First-principles data

Sn2Pd6Sc in C2/m, monoclinic; r2SCAN; B_0 148 GPa
Ir3BaSi7 in R-3c, rhombohedral; r2SCAN; interband imaginary permittivity ε″ at 0.5 eV 27; interband imaginary permittivity ε″ at 0.75 eV 19; interband imaginary permittivity ε″ at 1 eV 16; interband imaginary permittivity ε″ at 1.25 eV 11; interband imaginary permittivity ε″ at 1.5 eV 13; interband imaginary permittivity ε″ at 2 eV 13
GaPtO4 in I41md, tetragonal; r2SCAN; mass per unit volume 8.74 g/cm^3; energy relative to competing phases 34 meV/atom; cohesive energy 4.46 eV per atom
rutile-type VF2, T = 300 K; r2SCAN+U; phonon thermal conductivity in the a direction inside one 100 nm grain 8.3 W/(m·K); κ_L ∥ b (within one 100 nm grain) 8.3 W/(m·K); κ_L ∥ c (within one 100 nm grain) 14 W/(m·K)
PtIrMgSc in F-43m, cubic; r2SCAN; Fermi-level DOS including spin-orbit effects 0.19 per eV per atom; cohesive energy per atom with spin-orbit coupling (SOC) 5.25 eV per atom
SnCuTb3S7 in P63, hexagonal, v_Tb center; r2SCAN with HSE06 band edges; zero-phonon line (ZPL) for electron capture at q = -2 1.33 eV; reorganisation energy λ for electron capture by a centre of charge -2 0.40 eV; average phonon energy for electron capture in charge state -2 24 meV; lower-bound estimate of the Huang–Rhys parameter S for electron trapping in charge state -2 16.8; classical barrier for nonradiative electron capture in the -2 charge state 0.54 eV; PL peak position for radiative electron capture by the -2 charge state 0.93 eV
BN in F-43m, cubic, C_N–C_N pair; PBE0; binding energy for C_N^{×} + C_N^{•} → (C_N–C_N)^{•} (positive if bound) 1.07 eV; binding energy for C_N^{×} + C_N^{×} → (C_N–C_N)^{×} (positive if bound) 1.30 eV; binding energy for C_N′ + C_N^{×} → (C_N–C_N)′ (positive if bound) 0.63 eV; binding energy for C_N′ + C_N′ → (C_N–C_N)′′ (positive if bound) -0.83 eV
hexagonal close-packed Ti; AM05; lowest optical-branch frequency at the BZ center (negative for an imaginary mode) 128.2 cm-1
purple gold (Al2Au); r2SCAN; vib. free energy (50 K) 37 meV/atom; vib. free energy (100 K) 34 meV/atom; vib. free energy (200 K) 18 meV/atom; vib. free energy (298 K) -8 meV/atom; vib. free energy (600 K) -129 meV/atom; vib. free energy (1000 K) -350 meV/atom
Ta4CN in C2/m; r2SCAN; stiffness coefficient c11 495 GPa; stiffness coefficient c12 146 GPa; stiffness coefficient c13 219 GPa; stiffness coefficient c22 474 GPa; stiffness coefficient c23 208 GPa; stiffness coefficient c33 416 GPa
AcSI in R-3m, rhombohedral; r2SCAN+rVV10; computed smallest direct gap 3.58 eV; computed band gap in the presence of spin-orbit coupling 3.27 eV
SnNi2Sc2 in Cmmm, orthorhombic, (041) surface, without spin polarization; r2SCAN; electron work function 3.87 eV
V5KS8 in Cm, monoclinic, T = 600 K; r2SCAN; frequency below which phonons contribute 50% of κ_L in 100 nm grains 67 cm-1; frequency below which phonons contribute 90% of κ_L in 100 nm grains 173 cm-1
Ag2OF2 in C2/m; r2SCAN; electron effective mass m* 3.00 m_e
MgSr2P2 in Cmc21, orthorhombic, holes; r2SCAN + spin-orbit coupling; peak τ-scaled power factor σS²/τ at 300 K 8.0 ×10¹⁰ W/(m K² s); peak τ-scaled power factor σS²/τ at 600 K 22 ×10¹⁰ W/(m K² s); peak τ-scaled power factor σS²/τ at 900 K 33 ×10¹⁰ W/(m K² s)
Zn5Pt6Ni in Immm, orthorhombic; r2SCAN; number of electrons in occupied 3d states per Ni atom 8.8; occupied Ni 3d band center relative to the Fermi level -1.82 eV; number of electrons in occupied 5d states per Pt atom 9.3; occupied Pt 5d band center relative to the Fermi level -3.32 eV; number of electrons in occupied 3d states per Zn atom 10; occupied Zn 3d band center relative to the Fermi level -7.30 eV
amorphous In0.68Sn0.23Si0.09O1.66; r2SCAN with HSE06's shift (remark: a learned potential made the glass); real part of the refractive index at 633 nm 2.059
Al5Cu2Hf in I4/mmm, tetragonal; r2SCAN; volume-normalised absorption cross-section of a small spherical particle in water over 400–700 nm 10 μm²/μm³; volume-normalised absorption cross-section of a small spherical particle in water over 700–1350 nm 4.9 μm²/μm³
NaYSSe in R3m; WC; formation energy per atom -1.82 eV per atom
AlZn3Ni4 in P4/mmm, tetragonal; r2SCAN; B_0 171 GPa
Bi5Ga2In3 in R3m, rhombohedral; PBEsol; lowest optical-branch frequency at the BZ center (negative for an imaginary mode) 18.35 cm-1
IrFeSb6 in C2/m, monoclinic; r2SCAN+rVV10; N_3d(E_F) of Fe in states/(eV·Fe atom) 0.088; N_5d(E_F) of Ir in states/(eV·Ir atom) 0.012; N_5s(E_F) of Sb in states/(eV·Sb atom) 0.002; N_5p(E_F) of Sb in states/(eV·Sb atom) 0.017
BiCaK in P4/nmm, tetragonal; r2SCAN, without spin-orbit coupling, over all directions; electron effective mass m* 0.20 m_e
LiCuSO5H in P21/m, monoclinic; r2SCAN; net spin moment 0.11 μ_B/atom
PtCuO3 in R-3, rhombohedral; PBEsol+DMFT; largest long-lived d-shell local moment in the paramagnetic state 0.925 Bohr magnetons; maximum instantaneous local moment of a d shell 0.979 Bohr magnetons
FeMnLiF6 in P321, trigonal; r2SCAN+U; stiffness coefficient c11 127 GPa; stiffness coefficient c12 52.6 GPa; stiffness coefficient c13 66.9 GPa; stiffness coefficient c33 124 GPa; stiffness coefficient c44 51.4 GPa; stiffness coefficient c14 -6.4 GPa
Nb3MnO6 in C2/m, monoclinic; r2SCAN+U; bulk/shear modulus ratio 2.32; longitudinal sound velocity v_L 7.12 km s⁻¹; shear-wave speed c_s 3.73 km s⁻¹; average speed of sound 4.17 km s⁻¹; Debye temperature θ_D 545 K; theoretical minimum κ_L 1.6 W/(m·K)
CaH2 (001)/Y2SiO5 (10-1) interface; r2SCAN+rVV10; work of separation 1.41 J/m²; shortest distance across the interface 2.19 Å; potential step due to the interface dipole -0.267 eV
Cd2HgTe3 in Cc, monoclinic; GW (G₀W₀@r2SCAN); computed energy gap 1.05 eV
Al3ZnLa3 in C2/m, monoclinic; r2SCAN; N_5d(E_F) of La in states/(eV·La atom) 0.77; N_4f(E_F) of La in states/(eV·La atom) 0.073; N_3d(E_F) of Zn in states/(eV·Zn atom) 0.010; N_3p(E_F) of Al in states/(eV·Al atom) 0.41
Cr2Se3 in P-1, triclinic; HSE06; computed energy gap 0.00 eV
In2Ga3P4Sb in R3m; PET-MAD-S 1.6 (machine-learned potential) (remark: without LO-TO splitting); top zone-centre optical mode 375 cm-1